r²SCAN+rVV10 predicts that a CoAl (110)/Ta2C (0001) (anti-CdI2 type) stack has a W_sep of 4.95 J m-2, a Wad (capped at 2γ_metal) of 4.95 J m-2, a contact angle of 32 deg and an interfacial spacing d of 2.21 angstrom.
r²SCAN+rVV10 gives MgB4 (101) with a NbRu (101) overlayer (remark: this method failed a lab check: work of separation) a W_sep of 2.86 J m-2.
r²SCAN+rVV10 predicts that Fm-3m CeO2(111) on Fm-3m BaSe(100) has a W_sep of 0.526 J m-2, a smallest cross-interface atomic separation of 2.68 angstrom and an interface dipole potential of 0.328 eV.
r²SCAN+rVV10 gives MgAu (111) with a Pt (111) overlayer, lattice match 2 a W_sep of 2.91 J m-2, a smallest cross-interface atomic separation of 2.51 angstrom and a junction contact potential of 2.28 eV.
r²SCAN+rVV10 gives BP (110) with a LaRhO3 (100) overlayer a W_sep of 3.27 J m-2, a smallest cross-interface atomic separation of 1.42 angstrom and an interface dipole potential of -1.24 eV.
r²SCAN+rVV10 predicts that GeSb2Te4 (0001) with an InAs (111)A overlayer has a W_sep of 0.400 J m-2 and a smallest cross-interface atomic separation of 3.17 angstrom.
r²SCAN+rVV10 gives Sr3Ti2O7 (001) with a CdZnTe2 (001) [zincblende (100)] overlayer a W_sep of 0.76 J m-2, a smallest cross-interface atomic separation of 1.92 angstrom and an interface dipole potential of 2.52 eV.
r²SCAN+rVV10 predicts that LaOBr (001) with an Ag (100) overlayer (remark: this method failed a lab check: work of separation) has a W_sep of 0.387 J m-2.
r²SCAN+rVV10 predicts that monoclinic Al2O3 (100) with a ZnSnAs2 (100) overlayer has a W_sep of 0.34 J m-2, a smallest cross-interface atomic separation of 2.19 angstrom and an interface dipole potential of 0.41 eV.
r²SCAN+rVV10 gives TiC (100) with a TiTe2 (0001) overlayer a W_sep of 0.483 J m-2, a smallest cross-interface atomic separation of 3.13 angstrom and a junction contact potential of 0.284 eV.
r²SCAN+rVV10 predicts that PbTi3O7 (001) with a CaO2 (001) overlayer has a W_sep of 0.91 J m-2, a smallest cross-interface atomic separation of 1.93 angstrom and an interface dipole potential of -0.88 eV.
r²SCAN+rVV10 predicts that Ga2AsP (100) [zincblende (110)] with a HgCdTe2 (100) [zincblende (110)] overlayer has a W_sep of 0.58 J m-2, a smallest cross-interface atomic separation of 2.48 angstrom and an interface dipole potential of -0.05 eV.
r²SCAN+rVV10 gives R-3 La4Ti3O12(10-14) on I4mm BaSrTi2O6(110) [perovskite (100)] a W_sep of 1.69 J m-2, a smallest cross-interface atomic separation of 1.84 angstrom and an interface dipole potential of -1.32 eV.
r²SCAN+rVV10 predicts that Cu (100) with a Ru2B3 (10-11) overlayer has a W_sep of 3.78 J m-2, a smallest cross-interface atomic separation of 2.02 angstrom and a junction contact potential of 0.61 eV.
r²SCAN+rVV10 gives MoO3 (100) with a CaMg2Bi2 (0001) overlayer a W_sep of 1.16 J m-2 and a smallest cross-interface atomic separation of 1.95 angstrom.
r²SCAN+rVV10 gives Ag3PSe4 (010) with an AlAs (111)A overlayer a W_sep of 0.85 J m-2, a smallest cross-interface atomic separation of 2.47 angstrom and an interface dipole potential of -0.30 eV.
r²SCAN+rVV10 gives AlF3 (10-14) with a Pt (110) overlayer, lattice match 2 (remark: this method failed a lab check: work of separation) a W_sep of 0.555 J m-2.
r²SCAN+rVV10 predicts that MgF2 (100) with a KLaO2 (10-14) overlayer has a W_sep of 0.439 J m-2, a smallest cross-interface atomic separation of 1.94 angstrom and an interface dipole potential of -1.62 eV.
r²SCAN+rVV10 gives KAlF4 (001) with a GeAsSe (001) overlayer a W_sep of 0.16 J m-2, a smallest cross-interface atomic separation of 3.45 angstrom and an interface dipole potential of 0.25 eV.
r²SCAN+rVV10 predicts that P21/m HfS3(001) on Pnnm RuSb2(110) has a W_sep of 0.425 J m-2, a smallest cross-interface atomic separation of 2.54 angstrom and an interface dipole potential of 1.15 eV.
r²SCAN+rVV10 predicts that R-3c NdAlO3(11-20) on C2221 Y3TaO7(100) has a W_sep of 1.80 J m-2, a smallest cross-interface atomic separation of 1.84 angstrom and an interface dipole potential of 2.33 eV.
r²SCAN+rVV10 gives monoclinic Ga2O3 (100) with a BeSiN2 (100) overlayer a W_sep of 1.63 J m-2, a smallest cross-interface atomic separation of 1.70 angstrom and an interface dipole potential of 0.681 eV.
r²SCAN+rVV10 predicts that R-3c Al6Ge5(10-11) on P2/c YTaO4(001) has a W_sep of 1.33 J m-2, a smallest cross-interface atomic separation of 1.82 angstrom and an interface dipole potential of 0.88 eV.
r²SCAN+rVV10 gives R-3m Ba3Nb2O8(01-12) on I-42d CuInSe2(110) a W_sep of 0.813 J m-2, a smallest cross-interface atomic separation of 2.07 angstrom and an interface dipole potential of -1.71 eV.
r²SCAN+rVV10 gives SnO (001) with a SrBi2Ta2O9 (100) overlayer a W_sep of 0.52 J m-2, a smallest cross-interface atomic separation of 2.74 angstrom and an interface dipole potential of 1.10 eV.
r²SCAN+rVV10 gives BaSnO3 (110) with a ZnGeAs2 (110) overlayer a W_sep of 1.34 J m-2, a smallest cross-interface atomic separation of 1.86 angstrom and an interface dipole potential of 0.813 eV.
r²SCAN+rVV10 predicts that P-3m1 Cs2PtC2(11-20) on Pnma Ca2Sn(100) has a W_sep of 0.77 J m-2, a smallest cross-interface atomic separation of 2.58 angstrom and an interface dipole potential of -1.20 eV.
r²SCAN+rVV10 predicts that Pnma YScO3(100) on P-3m1 MgAl2C2(10-11) has a W_sep of 2.21 J m-2, a smallest cross-interface atomic separation of 1.79 angstrom and an interface dipole potential of -0.352 eV.
r²SCAN+rVV10 gives t-HfO2 (100) with a ZrGe2 (010) overlayer (remark: this method failed a lab check: work of separation) a W_sep of 1.69 J m-2.
r²SCAN+rVV10 predicts that C2/c Lu2SiO5(11-1) on Cmcm SnSe(111) has a W_sep of 1.01 J m-2, a smallest cross-interface atomic separation of 2.20 angstrom and an interface dipole potential of -1.03 eV.
r²SCAN+rVV10 predicts that cubic CdSe (111)A with a Ti6O (0001) overlayer (remark: this method failed a lab check: work of separation) has a W_sep of 2.45 J m-2.
r²SCAN+rVV10 gives ZrW2 (100) with a La2BiO2 (101) overlayer a W_sep of 2.76 J m-2, a smallest cross-interface atomic separation of 2.11 angstrom and a junction contact potential of -0.565 eV.